DFT results

- Co2 Ga9 La1 (P6/mmm): r²SCAN ΔE_hull 41 meV/atom, cohesive energy (E_coh) 3.56 eV per atom, DOS(E_F) 0.29 per eV per atom, bare Sommerfeld coefficient 8.3 mJ/(mol K²), ρ_calc 7.26 g/cm^3
- Al2CTe (I-42d): PBEsol lowest optical-branch frequency at the BZ center (negative for an imaginary mode) 107.0 cm⁻¹, mean linear thermal expansivity at 300 K 4.686 ppm/K, Grüneisen parameter at 300 K 0.746, constant-pressure heat capacity (Cp) at 300 K 79.44 J/(mol K), entropy at 298.15 K 91.88 J/(mol K)
- Sm2Ir3Ge5 (Ibam): r²SCAN (remark: 4f levels left out) ΔE_hull 0.0 meV/atom, DOS(E_F) 0.34 per eV per atom, bare Sommerfeld coefficient 8.1 mJ/(mol K²), ρ_calc 11.3 g/cm^3, DFT+SOC formation energy -0.807 eV per atom
- B4 O7 Sr1 (Pmn2_1): r²SCAN phonon entropy S_ph(50 K) 5 J/(mol K), phonon entropy S_ph(100 K) 23 J/(mol K), phonon entropy S_ph(200 K) 70 J/(mol K), phonon entropy S_ph(298 K) 120 J/(mol K), phonon entropy S_ph(600 K) 259 J/(mol K), phonon entropy S_ph(1000 K) 391 J/(mol K) [experiment: standard entropy = 144.3 J/(mol K) (orthorhombic, 298 K)]